| formula | symmetry | case | functional | γ [mJ/(mol K²)] |
|---|---|---|---|---|
| orthorhombic ScMo<sub>2</sub>Al<sub>2</sub>In<sub>2</sub> | Imm2 | - | PBEsol+DMFT | 9.793 |
| tetragonal Ti<sub>4</sub>AgAl<sub>5</sub> | P4/mmm | - | PBEsol+DMFT | 23.61 |
| orthorhombic TaRh<sub>2</sub>Zn | Pmmm | - | PBEsol+DMFT | 5.084 |
| trigonal MoSn<sub>2</sub>S<sub>5</sub>Se | P3m1 | - | PBEsol+DMFT | 4.725 |
| ScAu | - | thin (110)-oriented layer, ~14 Å thick, outermost Sc replaced by Ti | PBEsol+DMFT | 13.362 |
| hexagonal vanadium digermanide (VGe2) | P6<sub>2</sub>22 | - | PBEsol+DMFT | 8.193 |
| WNi4Al3 | I4/mmm | - | PBEsol+DMFT | 11.664 |
| monoclinic Rh<sub>2</sub>PtAl<sub>4</sub> | C2/m | - | PBEsol+DMFT | 4.319 |
| rhombohedral Co<sub>4</sub>Ag<sub>3</sub> | R-3m | uniaxially strained by -0.75% along [11-20] | PBEsol+DMFT | 112.00 |
| Bi₂CoY | P4/nmm | - | PBEsol+DMFT | 23.312 |
| monoclinic VSSe | Cm | - | PBEsol+DMFT | 12.789 |
| tetragonal CoPdPt<sub>2</sub>N | P4/mmm | at the lattice parameters of CoPdNi<sub>2</sub>N | PBEsol+DMFT | 35.385 |
| tetragonal WRu<sub>2</sub>Ga | P4/mmm | - | PBEsol+DMFT | 6.096 |
| tetragonal Ir<sub>12</sub>Co<sub>2</sub>Ru | I4/m | - | PBEsol+DMFT | 51.38 |
| cubic TaCo<sub>4</sub>Cu | F-43m | +1.5% (001) biaxial strain | PBEsol+DMFT | 39.708 |
| monoclinic Sc<sub>2</sub>Ti<sub>4</sub>C<sub>3</sub> | C2/m | at the lattice parameters of Zr<sub>4</sub>Sc<sub>2</sub>C<sub>3</sub> | PBEsol+DMFT | 19.170 |